Simulation summary

When rhombohedral Sr₃Pd₇Zn₂ (space group #166) is calculated with r²SCAN, the conventional cell volume (hexagonal axes) is 694.1 Å³, the number of formula units Z is 3 and the volume per atom is 19.28 Å³. We ran rev-vdW-DF2 on orthorhombic LuGe₂ (space group #65) (remark: doubtful: the cell isn't fully relaxed) and found that its unit cell volume is 243.7 Å³ and its number of formula units Z is 4. We ran HSE on cubic Hf₄Ir₄BiSb₃ (space group #215) and found that its volume of the unit cell is 251.6 Å³ and its number of formula units Z is 1. We ran GFN1-xTB (tight binding) on rhombohedral In₆AlP₆Sb (space group #160) and found that its unit-cell volume (hexagonal axes) is 1112 Å³ and its number of formula units Z is 3. We ran GGA-PBE on monoclinic Cu₂BrCl (space group #8) and found that its conventional cell volume is 519.9 Å³ and its number of formula units Z is 6. We ran PET-MAD-S 1.6+D3(BJ) (machine-learned potential) on monoclinic LaSc₂F₃At₆ (space group #8) and found that its conventional cell volume (24 atoms) is 677.0 Å³. We ran MACE-MPA-0+D3(BJ) (machine-learned potential) on Al2Cl2IBr3 (space group P1) and found that its unit-cell volume is 221.5 Å³ and its number of atoms in the cell is 8. When orthorhombic Ga₃AlO₆ (space group #33) is calculated with r2SCAN+rVV10, the volume of the conventional unit cell (40 atoms) is 390.4 Å³ and the volume per atom is 9.760 Å³. When MnV6O7 (space group P-3m1) is calculated with r2SCAN+U, the unit-cell volume is 149.2 Å³, the number of formula units Z is 1 and the volume per atom is 10.66 Å³. When monoclinic NaCu₂PSeS₃ (space group #8) is calculated with GGA-PBEsol, the unit cell volume is 307.7 Å³, the number of atoms in the cell is 16 and the volume per atom is 19.23 Å³. We ran r2SCAN+U on rhombohedral PbCo₂(HPO₃)₃ (space group #160) and found that its volume of the unit cell (hexagonal axes, Z = 3) is 625.9 Å³ and its volume per atom is 11.59 Å³. We ran r²SCAN on triclinic Hg₁₅Cd₁₆MoO₁₆Se₁₆ (space group #1) and found that its volume of the unit cell is 1375 Å³ and its number of atoms in the cell is 64.